DFT results

We ran DFT-PBE on tantalum tetratelluride [#124] and found that its conventional cell volume (10 atoms) is 305.0 Å³.
We ran DFT-HSE06 on TlScSe2 [#166] and found that its unit cell volume (hexagonal axes) is 314.8 Å³, its number of formula units Z is 3 and its volume per atom is 26.23 Å³.
When Cr4TiTe8 [#164] is calculated with r2SCAN+rVV10, the volume of the conventional unit cell (13 atoms) is 329.9 Å³ and the volume per atom is 25.38 Å³.
When Sn5GeSi3C3 [#8] is calculated with MACE-MPA-0 (machine-learned potential), the cell volume V is 493.1 Å³ and the number of atoms in the cell is 24.
When Sm3TiSb5 [#193] is calculated with DFT-PBEsol, the unit cell volume is 451.1 Å³ and the number of atoms in the cell is 18.
We ran DFT-r2SCAN on Sr2PdPtO6 [P312] and found that its volume of the unit cell (10 atoms) is 153.2 Å³.
When Ba4Mg2PtAuSn4 [Imm2] is calculated with DFT-r2SCAN, the unit-cell volume (Z = 2) is 799.5 Å³.
We ran DFT (LDA) on PdPtGe [#186] and found that its unit-cell volume (6 atoms) is 92.14 Å³ and its volume per atom is 15.36 Å³.